formula, symmetry, method, remark, result, experiment
amorphous Hf87Al13 oxide, -, r2SCAN+rVV10, a learned potential made the glass, mass density 8.880 g/cm3; tensile modulus 152.738 GPa; average cation coordination 6.207; average bond length 2.080 Å; E_form -3.665 eV atom⁻¹, -
monoclinic Zr2TaC2, C2/c, DFT-r2SCAN, -, ρ 8.701 g/cm3; average nearest-neighbour interatomic distance 2.211 Å; unit cell dimension a 5.590 Å; cell parameter along the b axis 9.954 Å; unit-cell parameter c 5.580 Å; conventional unit cell angle β 107.7 degrees, -
monoclinic In2V2O7, C2/m, DFT-r2SCAN, -, ρ 5.03 g/cm3; formation energy with respect to competing phases 17 meV atom⁻¹; atomisation energy per atom 5.34 eV atom⁻¹, -
rhombohedral Li4Mg9Ta2O16, R-3m, DFT-r2SCAN, -, ρ 4.71 g/cm3; formation energy with respect to competing phases 52 meV atom⁻¹; atomisation energy per atom 5.53 eV atom⁻¹, -
rhombohedral PbSc2GeO6, R3, DFT-r2SCAN, -, ρ 6.288 g/cm3; average nearest-neighbour interatomic distance 1.996 Å; unit cell dimension a 5.390 Å; unit-cell parameter c 14.66 Å; mean distance d_avg of the 6 nearest atoms from the Ge site 1.928 Å, -
orthorhombic ordered LaHg3Si0.5Ge0.5, Amm2, DFT-r2SCAN, -, ρ 10.88 g/cm3; average nearest-neighbour interatomic distance 2.792 Å; unit cell dimension a 6.409 Å; cell parameter along the b axis 6.410 Å; unit-cell parameter c 11.76 Å; average distance from the Hg site to its first coordination shell 2.808 Å, -
monoclinic AgCuMgSiTe3Se, Pc, r2SCAN+rVV10, -, ρ 5.19 g/cm3; atomisation energy per atom 3.40 eV atom⁻¹, -
amorphous Si54Ca27La19 oxide, -, r2SCAN+rVV10, a learned potential made the glass, mass density 3.56 g/cm3, -
tetragonal LiMn2Ga, P4/mmm, DFT-r2SCAN, -, ρ 5.36 g/cm3; atomisation energy per atom 2.83 eV atom⁻¹; electronic density of states at the Fermi level N(E_F) 0.539 per eV per atom, -
monoclinic CrTaO4F3, Cc, DFT-r2SCAN, -, ρ 4.35 g/cm3; formation energy with respect to competing phases 39 meV atom⁻¹; atomisation energy per atom 5.43 eV atom⁻¹, -
niobium indium carbide MAX phase, P63/mmc, DFT-r2SCAN, -, ρ 8.196 g/cm3; average nearest-neighbour interatomic distance 2.402 Å; unit cell dimension a 3.182 Å; unit-cell parameter c 14.45 Å; mean distance d_avg of the 12 nearest atoms from the In site 3.111 Å, "density = 8.3 g/cm³ (theoretical density from lattice parameters), a = 3.17, c = 14.37 Å"
monoclinic KCoMn2O6, C2/m, r2SCAN+U, -, ρ 3.77 g/cm3; formation energy with respect to competing phases -44 meV atom⁻¹, -